Computed values

Formula  Symmetry  System  Theory  Remark  Lowest zone-centre optic mode frequency (negative when imaginary) [cm⁻¹]
Sr2AgCd  Amm2  on the lattice of Sr2AgZn  r²SCAN  -  69.00
rhombohedral Ga2In3P2Sb3  R3m, no. 160  -  PET-OMat-S (machine-learned potential)  -  27.43
hexagonal diamond silicon  -  uniaxially strained by -1% along [0001]  DFT-LDA  -  89.93
CaFe2As2  P-3m1  -  GGA-PBEsol  not the ground state  108.5
rhombohedral Ca2Pt3Si  R-3m, no. 166  -  HSE  -  75.05
triclinic AlHg2I4In  P1, no. 1  +2.25% (001) biaxial strain  GGA-PBEsol  -  10.25
monoclinic F6GaPt  C2/m, no. 12  -  rVV10  -  66.41
Ag3As11  Cm  -1% biaxial strain in the (001) plane  MACE-MPA-0 (machine-learned potential)  -  38.54
rhombohedral Ba2LaO6Ru  R-3, no. 148  uniaxially strained by +1% along [11-20]  r²SCAN  not the ground state  36.62
Ca2Zn3  P-3m1  -  vdW-DF-cx  -  85.44
trigonal Al2LuSi2  P-3m1, no. 164  +1.6% (0001) biaxial strain  PET-OMat-S (machine-learned potential)  -  140.5
monoclinic AlAs4GaIn4P2  Cm, no. 8  -0.75% (001) biaxial strain  PET-MAD-S 1.6+D3(BJ) (machine-learned potential)  -  43.32